- LiMnF₄ in #14: r²SCAN+U volume of the unit cell (12 atoms) 130.9 Å³
- LaPdGa2 in Cmmm: GGA-PBE unit-cell volume 347.3 Å³, number of formula units Z 4, volume per atom 21.70 Å³
- Sc₆Ga₂O in #225: r2SCAN meta-GGA unit cell volume (Z = 4) 670.7 Å³
- triclinic RuP₄: revPBE+D3 conventional cell volume 224.4 Å³, number of formula units Z 3
- Fr₂CeAg₂Te₄ in #12: r²SCAN+rVV10 conventional cell volume 650.5 Å³, number of formula units Z 2, volume per atom 36.14 Å³
- PdAu₂Sn₄ in #12: GGA-PBEsol unit cell volume 315.7 Å³, number of atoms in the cell 14
- HfNbGe₂ in #166: PET-MAD-S 1.6 (machine-learned potential) unit cell volume (hexagonal axes) 224.3 Å³, number of atoms in the cell 12
- Sc₂Ti₆AsP₃ in #38: r2SCAN meta-GGA cell volume 383.4 Å³, number of formula units Z 2, volume per atom 15.98 Å³
- BaHfAs2 in C2/m: PET-OMat-S (machine-learned potential) volume of the unit cell 215.7 Å³, number of atoms in the cell 8, volume per atom 26.96 Å³
- Y₂CoPt₃Si₄ in #115: GGA-PBEsol conventional cell volume (Z = 1) 163.0 Å³
- LuGaAl₂O₆ in #146: SevenNet-0 (machine-learned potential) volume of the conventional unit cell (hexagonal axes) 305.7 Å³, number of formula units Z 3, volume per atom 10.19 Å³
- ZrMoWO8 in Cm: SevenNet-0 (machine-learned potential) cell volume 396.9 Å³, number of formula units Z 2